Computed values

Calculations on CaLuIr4 (F-43m) with DFT-r2SCAN yield a G of 80 GPa and a modulus of elasticity of 213 GPa. With r2SCAN+rVV10, we obtain for Ni(IO3)2·2H2O (Pbca) a G of 17.0 GPa, a modulus of elasticity of 42.6 GPa, a Poisson's ratio of 0.25, a volumetric mass density of 4.18 g/cc, a modulus of hydrostatic compression of 27.9 GPa and a universal anisotropy index A^U of 0.47. In experiments on Ni(IO3)2·2H2O (Pbca), the density is 4.01 g/cm³ (β, 298 K, pycnometry in toluene). Calculations on SmCuSi (P63/mmc) with DFT-r2SCAN yield a G of 53.8 GPa, a modulus of elasticity of 136 GPa, a Poisson's ratio of 0.27, a volumetric mass density of 6.85 g/cc, a modulus of hydrostatic compression of 94.4 GPa and a universal anisotropy index A^U of 1.0. Calculations on orthorhombic bismuth triselenide (Pnma) with r2SCAN+D4 yield a G of 12 GPa and a modulus of elasticity of 31 GPa. In the lab, Bi2Se3 (R-3m) shows a Young's modulus of 70 GPa (360 nm film on c-plane sapphire, nanoindentation). Calculations on Cs3PaPu3Se8 (R-3m) with r2SCAN+rVV10 yield a G of 17.8 GPa, a modulus of elasticity of 45.0 GPa, a Poisson's ratio of 0.26, a volumetric mass density of 6.21 g/cc, a modulus of hydrostatic compression of 31.4 GPa and a universal anisotropy index A^U of 0.70. With DFT-r2SCAN, we obtain for Ca2CoCu3Ge4 (P-4m2) a G of 40.8 GPa, a modulus of elasticity of 105 GPa, a Poisson's ratio of 0.29, a volumetric mass density of 6.02 g/cc, a modulus of hydrostatic compression of 84.8 GPa and a universal anisotropy index A^U of 0.09. Calculations on gadolinium disulfide (P21/c) with DFT-r2SCAN yield a G of 46.3 GPa, a modulus of elasticity of 117 GPa, a Poisson's ratio of 0.26, a volumetric mass density of 5.91 g/cc, a modulus of hydrostatic compression of 82.1 GPa and a universal anisotropy index A^U of 0.22. In the lab, GdS2 (phase not stated) shows a density of 5.9 g/cm³ (pycnometry). Calculations on La3Pt2AuIn3 (P-62m) with DFT-r2SCAN yield a G of 34.8 GPa, a modulus of elasticity of 92.4 GPa, a Poisson's ratio of 0.33, a volumetric mass density of 10.2 g/cc, a modulus of hydrostatic compression of 88.2 GPa and a universal anisotropy index A^U of 0.56. Calculations on Rb2Cu2ZrTe4 (C222) with r2SCAN+rVV10 yield a G of 16.4 GPa, a modulus of elasticity of 41.2 GPa, a Poisson's ratio of 0.25, a volumetric mass density of 5.32 g/cc, a modulus of hydrostatic compression of 27.2 GPa and a universal anisotropy index A^U of 0.22. Calculations on Y6As5S (C2/m) with DFT-r2SCAN yield a G of 59.1 GPa, a modulus of elasticity of 144 GPa, a Poisson's ratio of 0.22, a volumetric mass density of 5.39 g/cc, a modulus of hydrostatic compression of 84.2 GPa and a universal anisotropy index A^U of 0.44. Calculations on iodine(V) oxide (P21/c) with DFT-r2SCAN yield a G of 17.6 GPa, a modulus of elasticity of 42.8 GPa, a Poisson's ratio of 0.22, a volumetric mass density of 5.04 g/cc, a modulus of hydrostatic compression of 24.1 GPa and a universal anisotropy index A^U of 0.53. When it is measured, the density is 4.98 g/cm³ (298 K). Calculations on SrFeAlO4 (I-4) with r2SCAN+U yield a G of 24.3 GPa, a modulus of elasticity of 63.8 GPa, a Poisson's ratio of 0.31, a volumetric mass density of 3.72 g/cc, a modulus of hydrostatic compression of 43.7 GPa and a universal anisotropy index A^U of 2.1.